First-principles data

compound	symmetry	case	functional	remark	result
BaS₃Sn	Pnma, #62	nitrogen-on-sulfur substitution, site 4c at 0.47 0.25 0.1, in the growth that favours it most	r2SCAN+rVV10 with HSE06 band edges	further charges may be stable	formation energy with Fermi level at valence band top (charge +1) 2.40 eV; formation energy with Fermi level at valence band top (charge 0) 3.21 eV; formation energy with Fermi level at valence band top (charge -1) 3.98 eV
Mg4HgS5	R3m	S vacancy, site 3a at 0 0 0.95, in the growth that favours it most	r2SCAN with HSE06 band edges	further charges may be stable	formation energy with Fermi level at valence band top (charge +2) -0.24 eV; formation energy with Fermi level at valence band top (charge +1) 0.81 eV; formation energy with Fermi level at valence band top (charge 0) 0.85 eV; formation energy with Fermi level at valence band top (charge -1) 2.90 eV; formation energy with Fermi level at valence band top (charge -2) 4.83 eV
P₂S₆Zn	C2/c, #15	arsenic-on-sulfur substitution, site 8f at 0.15 0.44 0.58, in the growth that favours it most	r2SCAN with HSE06 band edges	-	formation energy with Fermi level at valence band top (charge +1) 1.25 eV; formation energy with Fermi level at valence band top (charge 0) 1.87 eV; formation energy with Fermi level at valence band top (charge -1) 3.36 eV
Er2HfS5	Pnma	N on S's site, site 8d at 0.1 0.04 0.66, in the growth that favours it most	r2SCAN with HSE06 band edges	-	formation energy with Fermi level at valence band top (charge +1) 1.69 eV; formation energy with Fermi level at valence band top (charge 0) 2.09 eV; formation energy with Fermi level at valence band top (charge -1) 2.77 eV